Calculated properties

compound & symmetry & case & method & remark & mean electron mass [electron masses] \\
\hline
α-germanium(II) sulfide & - & applied [010]–[001] shear of +5.4% & DFT (LDA) & doubtful: it relaxed to a cell whose proportions differ from the given one's by over 8% & 0.19 \\
Mg5ZnN4 & No. 59 & - & DFT (r2SCAN) & - & 0.19 \\
C16H8N2 & No. 2 & pressure: 4 GPa & HSE06+D3 & - & 1.38 \\
YSc2Ga3N6 & No. 164 & - & DFT-PBEsol & - & 0.28 \\
HgCd3S2Se2 & R3m & - & TASK & - & 0.13 \\
C4H10O2SSn & Pnma & - & r2SCAN+rVV10 & - & 0.59 \\
K2HBO2 & No. 36 & - & DFT (r2SCAN) & - & 2.30 \\
Mn3SiO4F2 & No. 62 & - & r2SCAN+U & - & 0.45 \\
LiZrIrGe & No. 216 & - & vdW-DF-cx & - & 0.47 \\
Al2STe2 & No. 44 & - & hybrid DFT (HSE06) & - & 0.35 \\
SrTc2O8 & R-3 & - & DFT (r2SCAN) & - & 3.20 \\
chalcopyrite AgGaS2 & I-42d & - & TASK & - & 0.23 \\
Na2Ag2MnCl6 & No. 12 & - & r2SCAN+U+rVV10 & - & 0.40 \\
barium copper sulfide fluoride & No. 129 & - & DFT (r2SCAN) & - & 0.50 \\
BaAg2TiSe3S & P1 & - & r2SCAN+rVV10 & - & 1.50 \\
AcSbOSe2 & P4/nmm & - & r2SCAN+rVV10 & - & 0.09 \\